DFT (r2SCAN) predicts that MnNa2Rh2S6 (C2/m, monoclinic) has a field gradient Vzz (Na) of -0.36 ×10²¹ V/m², a field gradient's asymmetry (Na) of 0.20, a quadrupole coupling size (Na) of 0.901 MHz, a highest NQR line (Na) of 0.454 MHz, a field gradient Vzz (Mn) of 1.96 ×10²¹ V/m² and a field gradient's asymmetry (Mn) of 0.93.
DFT (r2SCAN) predicts that B6BaRh12 (R-3m, rhombohedral) has a field gradient Vzz (Ba) of 2.17 ×10²¹ V/m², a field gradient's asymmetry (Ba) of 0.00, a quadrupole coupling size (Ba) of 12.4 MHz, a highest NQR line (Ba) of 6.20 MHz, a field gradient Vzz (B) of 0.54 ×10²¹ V/m² and a field gradient's asymmetry (B) of 0.67.
DFT (r2SCAN) predicts that YPt2Ge (Pnma) has a field gradient Vzz (Y) of -5.26 ×10²¹ V/m², a field gradient's asymmetry (Y) of 0.34, a field gradient Vzz (Ge) of 4.89 ×10²¹ V/m², a field gradient's asymmetry (Ge) of 0.28, a quadrupole coupling size (Ge) of 23.2 MHz and a highest NQR line (Ge) of 3.84 MHz.
r²SCAN+U+rVV10 gives KMnVCl6 (P312) a field gradient Vzz (Cl) of -8.09 ×10²¹ V/m², a field gradient's asymmetry (Cl) of 0.86, a quadrupole coupling size (Cl) of 16.0 MHz and a highest NQR line (Cl) of 8.93 MHz.
DFT (r2SCAN) predicts that α-B3BiO6 has a field gradient Vzz (Bi) of -54.2 ×10²¹ V/m², a field gradient's asymmetry (Bi) of 0.67, a quadrupole coupling size (Bi) of 553 MHz and a highest NQR line (Bi) of 88.8 MHz.
DFT (r2SCAN) gives GaLaSnY (Amm2, orthorhombic) a field gradient Vzz (La) of -3.62 ×10²¹ V/m², a field gradient's asymmetry (La) of 0.73, a quadrupole coupling size (La) of 18.0 MHz, a highest NQR line (La) of 3.65 MHz, a field gradient Vzz (Y) of 0.73 ×10²¹ V/m² and a field gradient's asymmetry (Y) of 0.96.
r²SCAN+rVV10 predicts that Sr4ZnN (C2/m) has a field gradient Vzz (Zn) of -4.87 ×10²¹ V/m², a field gradient's asymmetry (Zn) of 0.27, a quadrupole coupling size (Zn) of 14.4 MHz, a highest NQR line (Zn) of 4.25 MHz, a field gradient Vzz (N) of 0.86 ×10²¹ V/m² and a field gradient's asymmetry (N) of 0.58.
DFT (r2SCAN) predicts that Ce2N2PuTe2 (C2/m, monoclinic) has a field gradient Vzz (N) of 0.59 ×10²¹ V/m², a field gradient's asymmetry (N) of 0.88, a quadrupole coupling size (N) of 0.293 MHz, a highest NQR line (N) of 0.284 MHz, a field gradient Vzz (Te) of 3.57 ×10²¹ V/m² and a field gradient's asymmetry (Te) of 0.18.
DFT (r2SCAN) predicts that LaLi3Sb2 (P-3m1, trigonal) has a field gradient Vzz (La) of -1.42 ×10²¹ V/m², a field gradient's asymmetry (La) of 0.00, a quadrupole coupling size (La) of 7.09 MHz, a highest NQR line (La) of 1.52 MHz, a field gradient Vzz (Sb) of 1.30 ×10²¹ V/m² and a field gradient's asymmetry (Sb) of 0.00.
DFT (r2SCAN) predicts that YRh2Pt3 (Cmmm) has a field gradient Vzz (Y) of 9.56 ×10²¹ V/m², a field gradient's asymmetry (Y) of 0.11 and a field gradient Vzz (Rh) of 1.61 ×10²¹ V/m².
DFT (r2SCAN) gives Sc2TiNi4Si4 (Immm) a field gradient Vzz (Sc) of 1.52 ×10²¹ V/m², a field gradient's asymmetry (Sc) of 0.72, a quadrupole coupling size (Sc) of 8.07 MHz, a highest NQR line (Sc) of 1.63 MHz, a field gradient Vzz (Ti) of -0.59 ×10²¹ V/m² and a field gradient's asymmetry (Ti) of 0.92.
r²SCAN+rVV10 predicts that C7H17Br2MnNO4 (P21, monoclinic) has a field gradient Vzz (N) of 2.09 ×10²¹ V/m², a field gradient's asymmetry (N) of 0.91, a quadrupole coupling size (N) of 1.03 MHz, a highest NQR line (N) of 1.01 MHz, a field gradient Vzz (Mn) of 1.06 ×10²¹ V/m² and a field gradient's asymmetry (Mn) of 0.16.